Computed values

formula  symmetry  functional  result
HfTiGe  I4/mmm  PBEsol+DMFT  Sommerfeld coefficient 8.343 mJ/(mol K²)
Co$_5$PtS$_8$  F$\bar{4}$3m  DFT-r2SCAN  vibrational entropy at 50 K 20 J/(mol K); vibrational entropy at 100 K 78 J/(mol K); vibrational entropy at 200 K 218 J/(mol K); vibrational entropy at 298 K 332 J/(mol K); vibrational entropy at 600 K 559 J/(mol K); vibrational entropy at 1000 K 732 J/(mol K)
Ba$_3$GaN$_3$  P6$_3$/m  DFT-r2SCAN  vibrational entropy at 50 K 32.9 J/(mol K); vibrational entropy at 100 K 86.1 J/(mol K); vibrational entropy at 200 K 168.0 J/(mol K); vibrational entropy at 298 K 226.1 J/(mol K); vibrational entropy at 600 K 340.2 J/(mol K); vibrational entropy at 1000 K 427.0 J/(mol K)
Sr$_2$NiCuP$_2$  Amm2  PBEsol+DMFT  Sommerfeld coefficient 5.394 mJ/(mol K²)